{"formula": "monoclinic AuB₃O₆", "sg": "C2, monoclinic", "xc": "MACE-MPA-0 (machine-learned potential)", "cell volume V [Å³]": 246.5, "number of formula units Z": 2}
{"formula": "triclinic C₄H₉NO₂Se", "sg": "P-1, triclinic", "xc": "r²SCAN+D3(BJ)-ATM", "cell volume V [Å³]": 303.7, "number of atoms in the cell": 34}
{"formula": "CsCl-type LiAg", "sg": "Pm-3m, cubic", "xc": "DFT-PBEsol", "cell volume V [Å³]": 29.80, "number of formula units Z": 1}
{"formula": "melilite-type Sm₂Be₂GeO₇", "xc": "r²SCAN+rVV10", "cell volume V (Z = 2) [Å³]": 270.7}
{"formula": "tetragonal Th₂Re₂O₁₁", "sg": "I4/mmm, tetragonal", "xc": "DFT-r2SCAN", "cell volume V (Z = 2) [Å³]": 473.4, "volume per atom [Å³]": 15.78}
{"formula": "cubic LaAgCu₄", "sg": "F-43m, cubic", "xc": "DFT (LDA)", "cell volume V (Z = 4) [Å³]": 356.8}
{"formula": "triclinic CsAuSn₁₅Te₁₅", "sg": "P1, triclinic", "xc": "r²SCAN+rVV10", "cell volume V (32 atoms) [Å³]": 1033, "volume per atom [Å³]": 32.27}
{"formula": "monoclinic In₂GaAlSb₄", "sg": "Cm, monoclinic", "xc": "PET-MAD-S 1.6 (machine-learned potential)", "cell volume V [Å³]": 1023, "number of formula units Z": 4}
{"formula": "ScNbO4", "sg": "P-4m2", "xc": "MACE-MPA-0 (machine-learned potential)", "cell volume V (6 atoms) [Å³]": 65.29}
{"formula": "Tm3Ni2Hg2", "sg": "Cmmm", "xc": "r²SCAN+rVV10", "cell volume V (Z = 2) [Å³]": 281.3}
{"formula": "TmPdIn", "sg": "P-62m", "xc": "DFT-r2SCAN", "cell volume V [Å³]": 189.2, "number of atoms in the cell": 9}
{"formula": "tetragonal CdZnTe₂", "sg": "P-4m2, tetragonal", "xc": "r²SCAN+rVV10", "cell volume V (4 atoms) [Å³]": 124.9}
{"formula": "Co2OTe", "sg": "P3m1", "xc": "PET-OMat-S (machine-learned potential)", "remark": "doubtful: it relaxed to a cell whose proportions differ from the given one's by over 8%", "cell volume V [Å³]": 69.33, "number of formula units Z": 1}
{"formula": "orthorhombic FrEuBr₃", "sg": "Cmcm, orthorhombic", "xc": "r²SCAN+rVV10", "cell volume V [Å³]": 763.0, "number of atoms in the cell": 20}
{"formula": "CsKSr2Mg8Al6Si2N16", "sg": "P2/m", "xc": "DFT-r2SCAN", "cell volume V [Å³]": 451.1, "number of atoms in the cell": 36}
{"formula": "monoclinic TaNi₂Te₂S", "sg": "P2₁/m, monoclinic", "xc": "r²SCAN+rVV10", "cell volume V (12 atoms) [Å³]": 253.8, "volume per atom [Å³]": 21.15}